Simulation summary

We ran r2SCAN+rVV10 on Ca5Hf2N8Ta2 [P-3m1, no. 164] and found that its calculated density is 7.46 g cm⁻³, its formation energy with respect to competing phases is 50 meV per atom, its cohesive energy of the solid is 6.23 eV/atom and its density of states at the Fermi energy is 0.28 per eV per atom.
When ScFeSi [Pnma] (no spin) is calculated with DFT-r2SCAN, the calculated density is 4.93 g cm⁻³, the cohesive energy of the solid is 4.97 eV/atom and the density of states at the Fermi energy is 1.126 per eV per atom.
When CMnSiTh [P4/nmm, no. 129] is calculated with DFT-r2SCAN, the calculated density is 8.23 g cm⁻³, the formation energy with respect to competing phases is 17 meV per atom, the cohesive energy of the solid is 5.89 eV/atom and the density of states at the Fermi energy is 0.44 per eV per atom.
We ran DFT-r2SCAN on BaSi8 [P-3m1] and found that its calculated density is 3.02 g cm⁻³, its formation energy with respect to competing phases is 72 meV per atom, its cohesive energy of the solid is 4.46 eV/atom and its density of states at the Fermi energy is 0.07 per eV per atom.
When LaTe4U [P4mm, no. 99] is calculated with DFT-r2SCAN, the calculated density is 7.79 g cm⁻³, the formation energy with respect to competing phases is 26 meV per atom, the cohesive energy of the solid is 4.41 eV/atom and the density of states at the Fermi energy is 0.27 per eV per atom.
We ran r2SCAN+U on Ba3NiO5 [I4/mcm, no. 140] and found that its calculated density is 5.98 g cm⁻³, its formation energy with respect to competing phases is 68 meV per atom and its density of states at the Fermi energy is 0.32 per eV per atom.
When In2LiPt [Fm-3m, no. 225] is calculated with DFT-PBE, the calculated density is 9.87 g cm⁻³, the formation energy with respect to competing phases is -22 meV per atom, the cohesive energy of the solid is 3.44 eV/atom and the density of states at the Fermi energy is 0.25 per eV per atom.
We ran DFT-r2SCAN on ScV2H7 [I41md] and found that its calculated density is 3.89 g cm⁻³, its formation energy with respect to competing phases is 122 meV per atom, its cohesive energy of the solid is 3.26 eV/atom and its density of states at the Fermi energy is 0.31 per eV per atom.
We ran r2SCAN+rVV10 on CaF3Tl [Imma, no. 74] and found that its calculated density is 5.87 g cm⁻³, its formation energy with respect to competing phases is 42 meV per atom and its cohesive energy of the solid is 4.73 eV/atom.
We ran r2SCAN+rVV10 on Na3O8RbS2 [P-3m1, no. 164] and found that its calculated density is 3.11 g cm⁻³, its formation energy with respect to competing phases is 26 meV per atom and its cohesive energy of the solid is 4.37 eV/atom.
When CaNi3Si2 [P6/mmm, no. 191] is calculated with DFT-r2SCAN, the calculated density is 5.47 g cm⁻³, the cohesive energy of the solid is 4.82 eV/atom and the density of states at the Fermi energy is 0.66 per eV per atom.
We ran r2SCAN+rVV10 on I2OTa [C2/m, no. 12] and found that its calculated density is 6.97 g cm⁻³, its formation energy with respect to competing phases is -15 meV per atom and its cohesive energy of the solid is 5.00 eV/atom.
When BaLaMn2O6 [Fm-3m] is calculated with DFT-r2SCAN, the calculated density is 6.75 g cm⁻³, the formation energy with respect to competing phases is 42 meV per atom, the cohesive energy of the solid is 5.73 eV/atom and the density of states at the Fermi energy is 0.10 per eV per atom.
We ran r2SCAN+rVV10 on PdBi2 [I4/mmm] and found that its calculated density is 11.79 g cm⁻³, its formation energy with respect to competing phases is 49 meV per atom, its cohesive energy of the solid is 3.35 eV/atom and its density of states at the Fermi energy is 0.42 per eV per atom. In experiments on it, the density is 11.87 g/cm³ (β, X-ray density).
We ran r2SCAN+U on BLiMnO3 [P-6, no. 174] and found that its calculated density is 3.31 g cm⁻³ and its formation energy with respect to competing phases is -23 meV per atom.
When CoP2W [P6_3/mmc, no. 194] is calculated with DFT-PBE, the calculated density is 9.53 g cm⁻³, the formation energy with respect to competing phases is -27 meV per atom, the cohesive energy of the solid is 5.63 eV/atom and the density of states at the Fermi energy is 0.51 per eV per atom.
When Ra3Pr4O9 [R3] is calculated with DFT-r2SCAN, the calculated density is 7.23 g cm⁻³ and the formation energy with respect to competing phases is 19 meV per atom.
When CuHf2RbTe5 [P2_1/m, no. 11] is calculated with DFT-r2SCAN, the calculated density is 6.28 g cm⁻³, the formation energy with respect to competing phases is 11 meV per atom and the cohesive energy of the solid is 4.13 eV/atom.
We ran DFT-r2SCAN on KPtIO6 [P312] and found that its calculated density is 5.42 g cm⁻³, its formation energy with respect to competing phases is -16 meV per atom and its cohesive energy of the solid is 3.54 eV/atom.
When Br6GeRb2 [Fm-3m, no. 225] is calculated with rev-vdW-DF2, the calculated density is 4.23 g cm⁻³ and the formation energy with respect to competing phases is -7 meV per atom.
When alpha-NaAlO2 [R-3m] is calculated with r2SCAN+rVV10, the calculated density is 3.65 g cm⁻³, the formation energy with respect to competing phases is 5 meV per atom and the cohesive energy of the solid is 5.48 eV/atom. In the lab, it shows a density of 3.61 g/cm³ (α-NaFeO2 type, high-pressure form, synthesised at 110 kbar and 900 C).
We ran DFT-r2SCAN on TcO(SO4)·H2O [Cc, no. 9] and found that its calculated density is 3.30 g cm⁻³, its formation energy with respect to competing phases is 45 meV per atom and its cohesive energy of the solid is 4.39 eV/atom.
We ran r2SCAN+rVV10 on GeRbS2 [C2/m, no. 12] and found that its calculated density is 3.13 g cm⁻³, its formation energy with respect to competing phases is 55 meV per atom and its cohesive energy of the solid is 3.65 eV/atom.
We ran DFT-r2SCAN on Na2CS3 [P-62m] and found that its calculated density is 2.05 g cm⁻³, its formation energy with respect to competing phases is 143 meV per atom and its cohesive energy of the solid is 3.65 eV/atom.